Calculated properties

According to r2SCAN+U, Ti2Ca3Si4O14 in C2/c has an effective electron mass in the c direction of 2.0 m₀ and an electron mass parallel to the b-axis of 21 m₀. At the DFT (r2SCAN) level, BiAlB2O6 in C2 shows a C11 of 137 GPa, a C12 of 34.2 GPa, a C13 of 54.2 GPa, a C22 of 23.9 GPa, a C23 of -0.6 GPa and a C33 of 89.6 GPa. According to r2SCAN+rVV10, ZnSeO3·H2O in P21/c has an EFG Vzz (Zn) of -1.31 ×10²¹ V/m², an EFG asymmetry (Zn) of 0.32, an unsigned quadrupole coupling constant (QCC) of Zn of 3.87 MHz, a Zn NQR frequency ν_NQR (highest line) of 1.14 MHz, an EFG Vzz (Se) of -36.2 ×10²¹ V/m² and an EFG asymmetry (Se) of 0.06. According to DFT (PBEsol), ZnTeO4 in P2/c (+1.2% biaxial strain in the (010) plane) has a mean atomic volume of 11.3 A^3/atom. According to DFT (r2SCAN), GaPt4Sc2Ge in Amm2 has a C11 of 343 GPa, a C12 of 130 GPa, a C13 of 114 GPa, a C22 of 198 GPa, a C23 of 147 GPa and a C33 of 206 GPa. At the r2SCAN + SOC level, free carriers (electrons) in Sn2TeS6 in P-31m (remark: The undoped crystal's own electrons and holes change the coefficient by 10 μV/K or more up to 10¹⁸ per cm³ at 900 K, and the second set's often at heavier doping and lower temperature too. Those values hang on the gap, and on giving electrons and holes the same relaxation time. r2SCAN usually makes a gap too narrow. HSE06 gives these bands a gap of 1.36 eV) shows a maximum PF/τ at 300 K with a Seebeck coefficient of at least 100 μV/K in magnitude of 18 ×10¹⁰ W/(m K² s). According to r2SCAN+rVV10, PuSrNa2Br8 in P2/m has a calculated band gap of 0.45 eV. At the DFT (r2SCAN) level, Ga2MgGe2 in P-3m1 shows a bulk elastic modulus of 59 GPa.